First-principles data

When CaH4C4O6 (space group C2221) is calculated with r²SCAN, the H 1s orbital occupancy per atom is 0.5, the H 1s-band center vs. VBM (occupied states) is -5.60 eV, the C 2p orbital occupancy per atom is 2.2, the C 2p-band center vs. VBM (occupied states) is -5.56 eV, the O 2p orbital occupancy per atom is 4.8 and the O 2p-band center vs. VBM (occupied states) is -3.06 eV.

We ran r²SCAN+rVV10 on ULiKTe3 (space group Cmcm, #63) and found that its K 3p orbital occupancy per atom is 6.0, its K 3p-band center vs. VBM (occupied states) is -13.96 eV, its U 6d orbital occupancy per atom is 2.5, its U 5f orbital occupancy per atom is 2.9, its U 5f-band center vs. VBM (occupied states) is -0.63 eV and its Te 5s orbital occupancy per atom is 1.7.

When Zr7O8N4 (space group P1) is calculated with r²SCAN, the Zr 4d orbital occupancy per atom is 1.8, the Zr 4d-band center vs. VBM (occupied states) is -3.31 eV, the O 2p orbital occupancy per atom is 4.9, the O 2p-band center vs. VBM (occupied states) is -3.25 eV, the N 2p orbital occupancy per atom is 4.2 and the N 2p-band center vs. VBM (occupied states) is -1.59 eV.

When Ag5AsS5 (space group C2/m, #12) is calculated with r²SCAN, the Ag 4d orbital occupancy per atom is 9.7, the DOS-weighted average of E − E_F over occupied Ag 4d states is -4.06 eV, the As 4s orbital occupancy per atom is 1.9, the DOS-weighted average of E − E_F over occupied As 4s states is -10.69 eV, the As 4p orbital occupancy per atom is 2.6 and the S 3p orbital occupancy per atom is 4.7.

When chursinite (Hg3AsO4) is calculated with r²SCAN, the O 2p orbital occupancy per atom is 5.1 and the O 2p-band center vs. VBM (occupied states) is -3.29 eV.

We ran r²SCAN on Na2TbWO8P (space group Ibca, #73) and found that its O 2p orbital occupancy per atom is 4.9 and its O 2p-band center vs. VBM (occupied states) is -1.87 eV.

We ran r²SCAN on LiCeC2N4 (space group P2_1/m, #11) and found that its Ce 5d orbital occupancy per atom is 1.3, its Ce 5d-band center vs. VBM (occupied states) is -5.63 eV, its Ce 4f orbital occupancy per atom is 1.2, its Ce 4f-band center vs. VBM (occupied states) is -0.29 eV, its C 2p orbital occupancy per atom is 1.9 and its C 2p-band center vs. VBM (occupied states) is -6.59 eV.

We ran r²SCAN on Al4Ga4Mg3 (space group Immm, #71) and found that its Ga 4s orbital occupancy per atom is 1.2, its DOS-weighted average of E − E_F over occupied Ga 4s states is -6.73 eV, its Ga 4p orbital occupancy per atom is 2.8, its DOS-weighted average of E − E_F over occupied Ga 4p states is -3.36 eV, its Al 3p orbital occupancy per atom is 2.2 and its DOS-weighted average of E − E_F over occupied Al 3p states is -4.37 eV.

We ran r²SCAN on Al2InB28 (space group P1, #1) and found that its B 2p orbital occupancy per atom is 2.4 and its DOS-weighted average of E − E_F over occupied B 2p states is -5.78 eV.

When TaNpK2O6 (space group Fm-3m, #225) is calculated with r²SCAN+U, the Ta 5d orbital occupancy per atom is 2.3, the Ta 5d-band center vs. VBM (occupied states) is -4.48 eV, the O 2p orbital occupancy per atom is 4.8 and the O 2p-band center vs. VBM (occupied states) is -3.07 eV.

We ran r²SCAN on Sn4Mn4Pr3 (space group Immm, #71) and found that its Sn 5p orbital occupancy per atom is 3.3 and its DOS-weighted average of E − E_F over occupied Sn 5p states is -2.53 eV.

We ran r²SCAN on Pd6TiMg (space group P4/mmm, #123) and found that its Ti 3d orbital occupancy per atom is 2.7, its DOS-weighted average of E − E_F over occupied Ti 3d states is -2.44 eV, its Pd 4d orbital occupancy per atom is 9.4 and its DOS-weighted average of E − E_F over occupied Pd 4d states is -2.79 eV.